Simulation summary

compound & symmetry & theory & result & lab value \\
\hline
TiV₁₀RuSi₄ & I4̄2m & r²SCAN & modulus of rigidity 103 GPa; tensile modulus 265 GPa & - \\
CaMg₄Ir & Pmma & r²SCAN & modulus of rigidity 25.3 GPa; tensile modulus 63.9 GPa; Poisson ratio 0.26; mass density 3.95 g cm⁻³; bulk modulus of elasticity 44.7 GPa; universal anisotropy index A^U 0.37 & - \\
Hf₄FeC₃P₂ & P2₁/m & r²SCAN & modulus of rigidity 147 GPa; tensile modulus 352 GPa & - \\
LiAlSi₂O₆ & C2/c & r²SCAN & modulus of rigidity 85 GPa; tensile modulus 215 GPa & shear modulus = 72 GPa (spodumene, single crystal, 298 K, isotropic average); LiAlSi2O6 (keatite type, P41212): Young's modulus = 118 GPa (ceramic) \\
Sc4RuGa12 & Im-3m & r²SCAN & modulus of rigidity 41.1 GPa; tensile modulus 108 GPa; Poisson ratio 0.31; mass density 6.45 g cm⁻³; bulk modulus of elasticity 96.8 GPa; universal anisotropy index A^U 0.17 & - \\
MgRh₃B & Pm3̄m & r²SCAN & modulus of rigidity 106 GPa; tensile modulus 268 GPa; Poisson ratio 0.27; mass density 8.46 g cm⁻³; bulk modulus of elasticity 195 GPa; universal anisotropy index A^U 0.69 & - \\
quadruple perovskite LaCu₃Ru₄O₁₂ & - & r²SCAN & modulus of rigidity 90.4 GPa; tensile modulus 240 GPa; Poisson ratio 0.33; mass density 7.37 g cm⁻³; bulk modulus of elasticity 234 GPa; universal anisotropy index A^U 0.30 & - \\
AgAl₅ & P1̄ & r²SCAN & modulus of rigidity 39.9 GPa; tensile modulus 105 GPa; Poisson ratio 0.32; mass density 4.15 g cm⁻³; bulk modulus of elasticity 95.3 GPa; universal anisotropy index A^U 0.17 & - \\
Zn₂OS & I4̄2d & r²SCAN & modulus of rigidity 39 GPa; tensile modulus 104 GPa & - \\
Sr₂YSbO₆ & P2₁/c & r²SCAN & modulus of rigidity 78 GPa; tensile modulus 198 GPa & - \\
Mn₂Al₄Si₅O₁₈ & Cccm & r2SCAN+U & modulus of rigidity 49.1 GPa; tensile modulus 131 GPa; Poisson ratio 0.34; mass density 2.67 g cm⁻³; bulk modulus of elasticity 133 GPa; universal anisotropy index A^U 0.15 & Mn2Al4Si5O18 (indialite (beryl type), P6/mcc): density = 2.706 g/cm³ (298 K, X-ray diffraction) \\
SmPt₄In & F4̄3m & r²SCAN & modulus of rigidity 56.8 GPa; tensile modulus 154 GPa; Poisson ratio 0.35; mass density 15.7 g cm⁻³; bulk modulus of elasticity 174 GPa; universal anisotropy index A^U 0.39 & - \\
Ta2Cu & I4/mcm & r2SCAN+rVV10 & modulus of rigidity 103 GPa; tensile modulus 267 GPa & - \\
YCuZnIn & F-43m & r²SCAN & modulus of rigidity 41.7 GPa; tensile modulus 107 GPa; Poisson ratio 0.29; mass density 7.39 g cm⁻³; bulk modulus of elasticity 85.3 GPa; universal anisotropy index A^U 0.25 & - \\
MoRu₃ & Pmm2 & r²SCAN & modulus of rigidity 171 GPa; tensile modulus 436 GPa; Poisson ratio 0.27; mass density 11.8 g cm⁻³; bulk modulus of elasticity 317 GPa; universal anisotropy index A^U 0.05 & - \\
cubic CuTi₂S₄ & - & PBEsol & modulus of rigidity 37 GPa; tensile modulus 100 GPa & - \\
post-perovskite NaIrO₃ & - & PBEsol & modulus of rigidity 51 GPa; tensile modulus 133 GPa & - \\
NiFe₂(PO₄)₂ & P2₁/c & r2SCAN+U & modulus of rigidity 47.0 GPa; tensile modulus 122 GPa; Poisson ratio 0.30; mass density 4.04 g cm⁻³; bulk modulus of elasticity 96.9 GPa; universal anisotropy index A^U 0.65 & - \\
Li₅Fe₃O₈ & C222 & r2SCAN+U & modulus of rigidity 85 GPa; tensile modulus 210 GPa & - \\
ordered Mg₀.₂Hg₀.₈Se & I4̄m2 & r2SCAN+rVV10 & modulus of rigidity 13 GPa; tensile modulus 36 GPa & - \\
C₅H₆N₃NaO₇ & P2₁/m & r2SCAN+rVV10 & modulus of rigidity 8.8 GPa; tensile modulus 23.5 GPa; Poisson ratio 0.33; mass density 1.92 g cm⁻³; bulk modulus of elasticity 16.1 GPa; universal anisotropy index A^U 5.5 & - \\
SrAu₂ZnGa & I4̄m2 & r²SCAN & modulus of rigidity 16.3 GPa; tensile modulus 45.7 GPa; Poisson ratio 0.40; mass density 9.50 g cm⁻³; bulk modulus of elasticity 73.7 GPa; universal anisotropy index A^U 0.88 & - \\
CeCmO4 & I41/amd & r²SCAN & modulus of rigidity 68 GPa; tensile modulus 182 GPa & - \\
Ca4AgZn & P4/mmm & r²SCAN & modulus of rigidity 14.0 GPa; tensile modulus 35.8 GPa; Poisson ratio 0.28; mass density 3.03 g cm⁻³; bulk modulus of elasticity 27.2 GPa; universal anisotropy index A^U 0.07 & - \\
ThCr2Si2-type BaRh₂As₂ & I4/mmm & r²SCAN & modulus of rigidity 41.4 GPa; tensile modulus 106 GPa; Poisson ratio 0.28; mass density 7.65 g cm⁻³; bulk modulus of elasticity 81.2 GPa; universal anisotropy index A^U 0.61 & - \\
K₂NaBP₂ & C2/m & r2SCAN+rVV10 & modulus of rigidity 10.0 GPa; tensile modulus 26.1 GPa; Poisson ratio 0.31; mass density 1.81 g cm⁻³; bulk modulus of elasticity 22.9 GPa; universal anisotropy index A^U 1.1 & - \\
YMoC₂ & Pnma & r²SCAN & modulus of rigidity 111 GPa; tensile modulus 283 GPa & - \\
titania-B & - & r²SCAN & modulus of rigidity 67 GPa; tensile modulus 182 GPa & TiO2 (rutile, P42/mnm): Young's modulus = 283 GPa (ceramic); TiO2 (tetragonal): shear modulus = 113 GPa (293 K, polycrystal average from single-crystal data) \\
ordered OsGa₀.₅Al₁.₅ & Amm2 & r²SCAN & modulus of rigidity 152 GPa; tensile modulus 366 GPa & - \\
LiScP₂O₇ (lithium scandium diphosphate) & P2₁ & r²SCAN & modulus of rigidity 42.6 GPa; tensile modulus 103 GPa; Poisson ratio 0.21; mass density 2.72 g cm⁻³; bulk modulus of elasticity 50.0 GPa; universal anisotropy index A^U 1.2 & - \\
TbFe₄P₁₂ & Im3̄ & r²SCAN & modulus of rigidity 128 GPa; tensile modulus 305 GPa; Poisson ratio 0.20; mass density 5.36 g cm⁻³; bulk modulus of elasticity 167 GPa; universal anisotropy index A^U 0.01 & - \\
Mo₄Fe₂C & Fd3̄m & r²SCAN & modulus of rigidity 121 GPa; tensile modulus 315 GPa; Poisson ratio 0.30; mass density 9.24 g cm⁻³; bulk modulus of elasticity 259 GPa; universal anisotropy index A^U 0.04 & - \\